Calculated properties

Sc3Mn2Ge3 [P63/mcm]
functional: r²SCAN
distance to the convex hull: 109 meV/atom
cohesive energy Ec: 4.40 eV/atom
DOS at the Fermi level: 0.56 per eV per atom
unenhanced Sommerfeld coefficient γ: 10.48 mJ/(mol K²)
density: 5.36 g/cm³

NiTi3S6 [R-3]
functional: r²SCAN
distance to the convex hull: 0.0 meV/atom
cohesive energy Ec: 5.04 eV/atom
DOS at the Fermi level: 0.43 per eV per atom
unenhanced Sommerfeld coefficient γ: 10.0 mJ/(mol K²)
density: 3.81 g/cm³
measured: Ni0.3333TiS2 (alloy): Sommerfeld coefficient = 10 mJ/(mol K²)

TiTa3Ru4 [Pmmm]
functional: r²SCAN
distance to the convex hull: 69 meV/atom
cohesive energy Ec: 7.18 eV/atom
DOS at the Fermi level: 0.86 per eV per atom
unenhanced Sommerfeld coefficient γ: 16.16 mJ/(mol K²)
density: 13.4 g/cm³
SOC-corrected formation energy: -0.472 eV/atom

La2RhIrGa [P4/nmm]
functional: r²SCAN
distance to the convex hull: 42 meV/atom
cohesive energy Ec: 5.46 eV/atom
DOS at the Fermi level: 0.42 per eV per atom
unenhanced Sommerfeld coefficient γ: 4.90 mJ/(mol K²)
density: 8.80 g/cm³
SOC-corrected formation energy: -0.787 eV/atom

ScZr2NiAu2Al3 [Amm2]
functional: r²SCAN
distance to the convex hull: 5 meV/atom
cohesive energy Ec: 4.93 eV/atom
DOS at the Fermi level: 0.53 per eV per atom
unenhanced Sommerfeld coefficient γ: 11.34 mJ/(mol K²)
density: 7.97 g/cm³
SOC-corrected formation energy: -0.774 eV/atom

TiRh4Ir [Cmmm]
functional: r²SCAN
distance to the convex hull: 19 meV/atom
cohesive energy Ec: 6.06 eV/atom
DOS at the Fermi level: 0.93 per eV per atom
unenhanced Sommerfeld coefficient γ: 13.20 mJ/(mol K²)
density: 12.91 g/cm³
SOC-corrected formation energy: -0.467 eV/atom

PuICl [P3m1]
functional: r2SCAN+rVV10
distance to the convex hull: 86 meV/atom
cohesive energy Ec: 3.94 eV/atom
DOS at the Fermi level: 0.84 per eV per atom
unenhanced Sommerfeld coefficient γ: 5.94 mJ/(mol K²)
density: 6.86 g/cm³
SOC-corrected formation energy: -1.711 eV/atom

Ba3Pd3Zn [Cmcm]
functional: r²SCAN
distance to the convex hull: 30 meV/atom
cohesive energy Ec: 3.38 eV/atom
DOS at the Fermi level: 0.54 per eV per atom
unenhanced Sommerfeld coefficient γ: 8.96 mJ/(mol K²)
density: 6.78 g/cm³

Ca5Zn4Al [P4/mmm]
functional: r²SCAN
distance to the convex hull: 41 meV/atom
cohesive energy Ec: 2.21 eV/atom
DOS at the Fermi level: 0.58 per eV per atom
unenhanced Sommerfeld coefficient γ: 13.6 mJ/(mol K²)
density: 3.29 g/cm³

La2Rh3CuSi4 [P-4m2]
functional: r²SCAN
distance to the convex hull: 88 meV/atom
cohesive energy Ec: 5.59 eV/atom
DOS at the Fermi level: 0.67 per eV per atom
unenhanced Sommerfeld coefficient γ: 15.9 mJ/(mol K²)
density: 7.21 g/cm³

CsCl-type DyCd
functional: r²SCAN
distance to the convex hull: 0.0 meV/atom
DOS at the Fermi level: 0.93 per eV per atom
unenhanced Sommerfeld coefficient γ: 4.36 mJ/(mol K²)
density: 8.87 g/cm³

Zr2PtCu [P21/m]
functional: r²SCAN
distance to the convex hull: 0.0 meV/atom
cohesive energy Ec: 5.93 eV/atom
DOS at the Fermi level: 0.69 per eV per atom
unenhanced Sommerfeld coefficient γ: 6.56 mJ/(mol K²)
density: 9.96 g/cm³
SOC-corrected formation energy: -0.691 eV/atom

LaAu5 [P6/mmm]
functional: r²SCAN
distance to the convex hull: 66 meV/atom
cohesive energy Ec: 4.00 eV/atom
DOS at the Fermi level: 0.42 per eV per atom
unenhanced Sommerfeld coefficient γ: 5.88 mJ/(mol K²)
density: 14.74 g/cm³
SOC-corrected formation energy: -0.511 eV/atom

Cs(NH3)2Se [Cmcm]
functional: r2SCAN+rVV10
distance to the convex hull: 20 meV/atom
cohesive energy Ec: 3.22 eV/atom
DOS at the Fermi level: 0.02 per eV per atom
unenhanced Sommerfeld coefficient γ: 0.5 mJ/(mol K²)
density: 3.29 g/cm³

TaNi7Pt4 [P-1]
functional: r²SCAN
distance to the convex hull: 76 meV/atom
cohesive energy Ec: 5.49 eV/atom
DOS at the Fermi level: 0.84 per eV per atom
unenhanced Sommerfeld coefficient γ: 23.9 mJ/(mol K²)
density: 14.81 g/cm³
SOC-corrected formation energy: -0.213 eV/atom

Li2Cu2UTe4 [C2/m]
functional: r2SCAN+rVV10
distance to the convex hull: 48 meV/atom
cohesive energy Ec: 3.77 eV/atom
DOS at the Fermi level: 0.26 per eV per atom
unenhanced Sommerfeld coefficient γ: 5.58 mJ/(mol K²)
density: 6.48 g/cm³
SOC-corrected formation energy: -0.709 eV/atom

PdAuBi4 [I4/mcm]
functional: r2SCAN+rVV10
distance to the convex hull: 82 meV/atom
cohesive energy Ec: 3.11 eV/atom
DOS at the Fermi level: 0.44 per eV per atom
unenhanced Sommerfeld coefficient γ: 6.24 mJ/(mol K²)
density: 12.4 g/cm³
SOC-corrected formation energy: 0.009 eV/atom

Mn2Pd8Zn [C2/m]
functional: r²SCAN
distance to the convex hull: 24 meV/atom
cohesive energy Ec: 4.07 eV/atom
DOS at the Fermi level: 0.48 per eV per atom
unenhanced Sommerfeld coefficient γ: 12.5 mJ/(mol K²)
density: 10.51 g/cm³

CeNiSb2 [P21/m]
functional: r²SCAN
distance to the convex hull: 25 meV/atom
cohesive energy Ec: 4.24 eV/atom
DOS at the Fermi level: 0.74 per eV per atom
unenhanced Sommerfeld coefficient γ: 6.92 mJ/(mol K²)
density: 7.75 g/cm³
SOC-corrected formation energy: -0.808 eV/atom

Ag5Br5F2 [C2/m]
functional: r²SCAN
distance to the convex hull: 7 meV/atom
cohesive energy Ec: 2.55 eV/atom
DOS at the Fermi level: 0.34 per eV per atom
unenhanced Sommerfeld coefficient γ: 9.7 mJ/(mol K²)
density: 5.90 g/cm³

SrPd3O6 [Cmmm]
functional: r²SCAN
distance to the convex hull: 0.0 meV/atom
cohesive energy Ec: 4.21 eV/atom
DOS at the Fermi level: 0.07 per eV per atom
unenhanced Sommerfeld coefficient γ: 1.7 mJ/(mol K²)
density: 6.89 g/cm³

Sc2MgIr4In [P4/mmm]
functional: r²SCAN
distance to the convex hull: 1 meV/atom
cohesive energy Ec: 5.84 eV/atom
DOS at the Fermi level: 0.32 per eV per atom
unenhanced Sommerfeld coefficient γ: 5.92 mJ/(mol K²)
density: 12.86 g/cm³
SOC-corrected formation energy: -0.732 eV/atom

beta1-NiZn
functional: r²SCAN
distance to the convex hull: 0.0 meV/atom
cohesive energy Ec: 3.32 eV/atom
DOS at the Fermi level: 0.27 per eV per atom
unenhanced Sommerfeld coefficient γ: 1.28 mJ/(mol K²)
density: 8.91 g/cm³

NiPd2Zn4 [I4/mmm]
functional: r²SCAN
distance to the convex hull: 76 meV/atom
cohesive energy Ec: 3.04 eV/atom
DOS at the Fermi level: 0.36 per eV per atom
unenhanced Sommerfeld coefficient γ: 5.88 mJ/(mol K²)
density: 8.87 g/cm³

ZnGa2Al [P4/mmm]
functional: r²SCAN
distance to the convex hull: 108 meV/atom
cohesive energy Ec: 2.58 eV/atom
DOS at the Fermi level: 0.33 per eV per atom
unenhanced Sommerfeld coefficient γ: 3.16 mJ/(mol K²)
density: 5.91 g/cm³

MgZrPtGa [F-43m]
functional: r²SCAN
distance to the convex hull: 117 meV/atom
cohesive energy Ec: 4.73 eV/atom
DOS at the Fermi level: 0.37 per eV per atom
unenhanced Sommerfeld coefficient γ: 3.48 mJ/(mol K²)
density: 8.98 g/cm³
SOC-corrected formation energy: -0.739 eV/atom

Mg2ZrIn5 [I4/mmm]
functional: r²SCAN
distance to the convex hull: 95 meV/atom
cohesive energy Ec: 2.78 eV/atom
DOS at the Fermi level: 0.45 per eV per atom
unenhanced Sommerfeld coefficient γ: 8.56 mJ/(mol K²)
density: 6.42 g/cm³

La2Zn7Ga [P-4m2]
functional: r²SCAN
distance to the convex hull: 14 meV/atom
cohesive energy Ec: 2.52 eV/atom
DOS at the Fermi level: 0.53 per eV per atom
unenhanced Sommerfeld coefficient γ: 12.6 mJ/(mol K²)
density: 6.89 g/cm³

In2Ta3Se6 [R32]
functional: r²SCAN
distance to the convex hull: 3 meV/atom
cohesive energy Ec: 4.79 eV/atom
DOS at the Fermi level: 0.29 per eV per atom
unenhanced Sommerfeld coefficient γ: 7.6 mJ/(mol K²)
density: 7.64 g/cm³
SOC-corrected formation energy: -0.796 eV/atom

BaLaMg2Co [P4/mmm]
functional: r²SCAN
distance to the convex hull: 87 meV/atom
cohesive energy Ec: 2.83 eV/atom
DOS at the Fermi level: 0.55 per eV per atom
unenhanced Sommerfeld coefficient γ: 6.50 mJ/(mol K²)
density: 4.42 g/cm³

Rh2Ir [P-3m1]
functional: r²SCAN
distance to the convex hull: 9 meV/atom
cohesive energy Ec: 6.02 eV/atom
DOS at the Fermi level: 1.05 per eV per atom
unenhanced Sommerfeld coefficient γ: 7.44 mJ/(mol K²)
density: 15.87 g/cm³
SOC-corrected formation energy: -0.024 eV/atom

Pd6Pt3Cu [P21/m]
functional: r²SCAN
distance to the convex hull: 21 meV/atom
cohesive energy Ec: 4.60 eV/atom
DOS at the Fermi level: 1.40 per eV per atom
unenhanced Sommerfeld coefficient γ: 33.0 mJ/(mol K²)
density: 14.55 g/cm³
SOC-corrected formation energy: -0.048 eV/atom